DFT results

Formula & Symmetry & Theory & Remark & Result \\
\hline
TiNb3C4 & R-3m & r2SCAN & - & conventional cell volume (hexagonal axes) 263.8 Å³; number of atoms in the cell 24 \\
cubic Cr$_4$PtRh & F$\bar{4}$3m, cubic & PET-OMat-S (machine-learned potential) & - & conventional cell volume (24 atoms) 301.6 Å³ \\
tetragonal PdRh$_2$Ti$_3$ & P4/mmm, tetragonal & r2SCAN & - & conventional cell volume 89.99 Å³; number of formula units Z 1 \\
tetragonal CdCo$_3$O$_4$ & P$\bar{4}$m2, tetragonal & MS1 & not the ground state & conventional cell volume 104.8 Å³; number of formula units Z 1 \\
RuOCl2 & Immm & PBE+D3(BJ) & - & conventional cell volume (Z = 2) 147.0 Å³ \\
orthorhombic C$_2$Fe$_3$ & Cmcm, orthorhombic & PBEsol & - & conventional cell volume 165.5 Å³; number of atoms in the cell 20; volume per atom 8.276 Å³ \\
monoclinic Cl$_4$Si & C2/c, monoclinic & rev-vdW-DF2 & doubtful: two programs disagree under rev-vdW-DF2 & conventional cell volume (20 atoms) 549.7 Å³ \\
AgAsSe2 & R-3m & vdW-DF2 & - & conventional cell volume (hexagonal axes, Z = 3) 296.8 Å³ \\
monoclinic Er$_3$Si$_4$Zn$_4$ & C2/m, monoclinic & r2SCAN & - & conventional cell volume (22 atoms) 406.1 Å³; volume per atom 18.46 Å³ \\
orthorhombic Fr$_2$Na$_2$SeTe & Imma, orthorhombic & r2SCAN & - & conventional cell volume (24 atoms) 924.4 Å³ \\
K2TaBr6 & Fm-3m & LDA & - & conventional cell volume (Z = 4) 1022 Å³ \\
hexagonal Ba$_3$KMn$_6$O$_{18}$Sr$_2$ & P6$_3$/mcm, hexagonal & r2SCAN & - & conventional cell volume 733.2 Å³; number of formula units Z 2 \\